Calculated properties

Sc4Bi3Se (Cmmm)
functional: DFT-r2SCAN
imaginary part of the interband dielectric function averaged over 800–2500 nm: 10.8
volume-normalized absorption cross-section of a small spherical particle in water, averaged over λ = 700–1350 nm: 5.7 μm² per μm³
volume-normalized absorption cross-section of a small spherical particle in water, averaged over λ = 400–700 nm: 12.8 μm² per μm³

Sb2Se (P-3m1)
functional: r2SCAN+D4
imaginary part of the interband dielectric function averaged over 800–2500 nm: 20.9